First-principles data

formula & symmetry & system & functional & result \\
\hline
RbLuBeF6 & P21/m & at 300 K & DFT (r2SCAN) & lattice thermal conductivity (a) 1.9 W/(m K); lattice thermal conductivity (b) 2.9 W/(m K); lattice thermal conductivity (c) 1.9 W/(m K) \\
kieserite-type FeSO$_4$·H$_2$O & - & - & r2SCAN+U & shear modulus 25 GPa; Young's modulus 64 GPa \\
Ga$_2$Mn$_6$Sn$_4$Zr & No. 191 & - & DFT (r2SCAN) & states at the Fermi level 0.56 per eV per atom \\
Nb$_3$Si$_2$ & No. 127 & Fe$_{\mathrm{Nb}}$ (4-fold site), 8.33% Fe-doped & BEEF-vdW & density of states within about 0.4 eV of the Fermi level 0.571 states/eV per atom; spin polarisation near the Fermi level -13.93 %; net spin moment of the cell 2.735 μB; largest spin moment on one atom 2.472 μB \\
HO$_3$PSn & No. 9 & CB electrons & r2SCAN with spin–orbit coupling & Seebeck coefficient at 300 K (doping 1e+18 per cm³) -654 μV/K; Seebeck coefficient at 300 K (doping 1e+19 per cm³) -456 μV/K; Seebeck coefficient at 300 K (doping 1e+20 per cm³) -266 μV/K; Seebeck coefficient at 300 K (doping 1e+21 per cm³) -110 μV/K \\
Hf$_3$Ir$_2$Ru & No. 65 & - & DFT (r2SCAN) & states at the Fermi level 0.58 per eV per atom \\
MoO$_4$S$_4$W$_3$ & No. 6 & - & rVV10 & lowest optical phonon at the zone centre (negative if imaginary) 18.63 cm⁻¹ \\
Sr2Ag2NiO2Se2 & I4/mmm & - & hybrid DFT (HSE06) & theoretical band gap 1.7 eV \\